Simulation summary

Crystal, Symmetry, System, Functional, Remark, Result
Cmcm La₃TaO₇(100) covered by Fm3̄m NaCl(100), -, -, r2SCAN+rVV10 with HSE06 band edges, -, valence-band edge of NaCl above that of La₃TaO₇ -0.964 eV; conduction-band edge of NaCl above that of La₃TaO₇ 0.793 eV
AgSnSb, F-43m, "(110) surface, 11.9 Å film", DFT (r2SCAN), doubtful, work function 4.42 eV
gamma′-tetracobalt nitride, -, -, r2SCAN+SOC, -, m_orb(N) for M ∥ a 0.002 μB
Ba₂CrH₆, Fm3̄m, -, DFT (r2SCAN), -, minimum chromium–hydrogen bond distance d_min 1.77 angstrom; minimum barium–hydrogen bond distance d_min 2.86 angstrom
C₁₀H₁₆N₄O₄, P2₁/c, under 2 GPa, rVV10, without LO-TO splitting, top zone-centre optical mode 3133 cm⁻¹
RbAu₄Sb₁₂, Im3̄, -, r2SCAN+rVV10, -, cell volume per atom 27.8 Å³ per atom
chalcopyrite zinc silicon arsenide, -, -, DFT (r2SCAN), -, cell volume per atom 21.5 Å³ per atom
LaNiIn₂Si, Imm2, -, hybrid DFT (HSE06), -, electronic density of states near the Fermi level (within about 0.2 eV) 0.205 states/eV per atom
Ti₂Rh₂ZnCu, C2/m, -, DFT (r2SCAN), -, average distance from Zn to its 12 nearest neighbors 2.744 angstrom; average distance from Cu to its 12 nearest neighbors 2.734 angstrom
ordered Mg₀.₇₅Hg₀.₂₅O, Cmmm, -, DFT (r2SCAN), -, C44 79.0 GPa; C55 34.8 GPa; C66 82.6 GPa
Fm3̄m PbSe(111) on top of R3̄c Ga₂O₃(0001), -, -, r2SCAN+rVV10, -, ideal work of separation (W_sep) 0.822 J/m2; shortest film–substrate distance 2.41 angstrom; interface dipole potential -0.328 eV
C₁₀H₁₆N₂O₇, P1, -, r2SCAN+rVV10, -, minimum hydrogen–oxygen bond distance d_min 0.97 angstrom; minimum hydrogen–nitrogen bond distance d_min 1.01 angstrom; minimum carbon–hydrogen bond distance d_min 1.08 angstrom; minimum carbon–oxygen bond distance d_min 1.22 angstrom; minimum carbon–nitrogen bond distance d_min 1.33 angstrom; shortest C–C distance 1.36 angstrom